Computed values

Task: estimate the HSE06 result for GaW<sub>3</sub>C<sub>2</sub> [#194].
Answer: density of states within about 0.4 eV of the Fermi level 0.470 states/eV per atom

Task: estimate the rSCAN result for PdHf [#129] (remark: doubtful: the average over energy may be far from the value at the Fermi level itself, and can even change the other way).
Answer: density of states within about 0.4 eV of the Fermi level 0.851 states/eV per atom

Task: estimate the r2SCAN result for Au<sub>2</sub>Mo [#63].
Answer: density of states within about 0.4 eV of the Fermi level 0.780 states/eV per atom

Task: estimate the OFR2 result for Ga at the Al position (GaAl) (next to 2 Al and 6 Au) in Al<sub>3</sub>Au<sub>7</sub>La<sub>2</sub> [#10] (1-in-6 replacement).
Answer: density of states within about 0.4 eV of the Fermi level 0.455 states/eV per atom

Task: estimate the r2SCAN+SOC result for HgCd<sub>5</sub>S<sub>4</sub>Se<sub>2</sub> [#164] (remark: doubtful).
Answer: density of states within about 0.4 eV of the Fermi level 0.171 states/eV per atom

Q: What does r2SCAN+SOC give for Sn<sub>2</sub>CoZr<sub>6</sub> [#189]?
A: The density of states within about 0.4 eV of the Fermi level is 0.971 states/eV per atom.

Task: estimate the PBEsol result for vanadium at the Nb position in Ni<sub>7</sub>Nb<sub>2</sub> [#12] (25% V doping).
Answer: density of states within about 0.4 eV of the Fermi level 0.964 states/eV per atom

Task: estimate the PBEsol result for ordered Zr<sub>0.5</sub>Ti<sub>0.5</sub>TaN<sub>2</sub> [#25].
Answer: density of states within about 0.4 eV of the Fermi level 0.364 states/eV per atom

Q: What does r2SCAN-L give for Al<sub>3</sub>PtRu<sub>2</sub> [#10]?
A: The density of states within about 0.4 eV of the Fermi level is 0.330 states/eV per atom.

Task: estimate the HSE06 result for Mo substituting for Zr (8-fold site) in Mn5Si3-type Zr5Si3 [P63/mcm] (1 in 20).
Answer: density of states within about 0.4 eV of the Fermi level 0.398 states/eV per atom

Task: estimate the PBEsol result for ZnPd<sub>4</sub>Fe [#123] ([110]–[001] shear strain: +1.2%) (remark: not the ground state).
Answer: density of states within about 0.4 eV of the Fermi level 0.741 states/eV per atom, largest spin moment on one atom 3.076 μB, energy relative to the unstrained cell 0.639 meV/atom and shear stress 1.214 GPa

Task: estimate the r2SCAN result for Hf substituting for Sr in SrZn4Ge3 [P4/mmm] (12.5% Hf).
Answer: density of states within about 0.4 eV of the Fermi level 0.199 states/eV per atom

Task: estimate the LDA result for Al<sub>3</sub>Ni [#62].
Answer: density of states within about 0.4 eV of the Fermi level 0.287 states/eV per atom

Q: What does r2SCAN+SOC give for Zr2Nb2AlGa [Cmcm]?
A: The density of states within about 0.4 eV of the Fermi level is 0.764 states/eV per atom.

Q: What does r2SCAN+rVV10 give for Co at the Ni position (CoNi) (14-fold site) in Ni<sub>2</sub>Ge [#194] (1-in-24 replacement)?
A: The density of states within about 0.4 eV of the Fermi level is 0.561 states/eV per atom.

Q: What does r2SCAN give for Pb<sub>6</sub>Ru<sub>4</sub>Y [#121]?
A: The density of states within about 0.4 eV of the Fermi level is 0.671 states/eV per atom.

Q: What does PBEsol give for Ca at the Sr position (CaSr) in Al<sub>2</sub>CuSr [#166] (1-in-8 replacement)?
A: The density of states within about 0.4 eV of the Fermi level is 0.576 states/eV per atom.

Q: What does r2SCAN give for Hg at the Au position (HgAu) (site 2 of 3) in ZnCu<sub>6</sub>Au<sub>5</sub> [#71] (1-in-15 replacement)?
A: The density of states within about 0.4 eV of the Fermi level is 0.282 states/eV per atom.

Q: What does rev-vdW-DF2 give for Nb<sub>3</sub>TiS<sub>8</sub> [#164] (biaxial ε<sub>∥</sub> = -2%, (0001) plane)?
A: The density of states within about 0.4 eV of the Fermi level is 0.462 states/eV per atom, the energy relative to the unstrained cell is 10.30 meV/atom and the mean in-plane stress, positive in tension is -4.251 GPa.

Q: What does OFR2 give for ordered Sr<sub>0.5</sub>Ca<sub>0.5</sub>NiSi [#99]?
A: The density of states within about 0.4 eV of the Fermi level is 0.699 states/eV per atom.

Q: What does r2SCAN+SOC give for YAu5 [F-43m]?
A: The density of states within about 0.4 eV of the Fermi level is 0.477 states/eV per atom.

Q: What does vdW-DF-cx give for Ir<sub>4</sub>Mg<sub>2</sub>SrSi<sub>4</sub> [#121]?
A: The density of states within about 0.4 eV of the Fermi level is 0.381 states/eV per atom.

Q: What does r2SCAN+SOC give for neutral antisite Ca on the Zr sublattice (CaZr) in Cu<sub>2</sub>ZrCa [#123] (32-site supercell)?
A: The density of states within about 0.4 eV of the Fermi level is 0.700 states/eV per atom.

Task: estimate the PBEsol result for Se substituting for Te in La5Co2Te [Fmmm] (1 in 4).
Answer: density of states within about 0.4 eV of the Fermi level 1.070 states/eV per atom

Q: What does mBEEF give for Ga at the Si position (GaSi) in Ti<sub>2</sub>CSi MAX phase (25% Ga doping)?
A: The density of states within about 0.4 eV of the Fermi level is 0.371 states/eV per atom.

Q: What does OFR2 give for Pb at the Si position (PbSi) (site 1 of 7) in ordered Sn<sub>0.25</sub>Ge<sub>0.3125</sub>Si<sub>0.4375</sub> [#8] (1-in-14 replacement)?
A: The density of states within about 0.4 eV of the Fermi level is 0.085 states/eV per atom.

Q: What does HSE06 give for Co<sub>4</sub>Sc<sub>3</sub>YMg<sub>6</sub> [#8]?
A: The density of states within about 0.4 eV of the Fermi level is 0.372 states/eV per atom.

Task: estimate the HSEsol result for a neutral Cu vacancy in CuInSn2 [P4/mmm] (32-atom cell).
Answer: density of states within about 0.4 eV of the Fermi level 0.350 states/eV per atom

Task: estimate the MS1 result for In<sub>3</sub>NiCo<sub>2</sub> [#123].
Answer: density of states within about 0.4 eV of the Fermi level 0.541 states/eV per atom, spin polarisation near the Fermi level -33.74 % and largest spin moment on one atom 1.160 μB

Q: What does PBEsol give for AlZn<sub>2</sub>AgSc<sub>4</sub> [#166]?
A: The density of states within about 0.4 eV of the Fermi level is 0.807 states/eV per atom.

Q: What does PBEsol give for a neutral Te interstitial in Sc2Te3 [C2/m] (30-atom cell)?
A: The density of states within about 0.4 eV of the Fermi level is 0.168 states/eV per atom.

Q: What does HSE06+D3(BJ) give for WNbS<sub>2</sub>Se<sub>2</sub> [#8]?
A: The density of states within about 0.4 eV of the Fermi level is 0.289 states/eV per atom.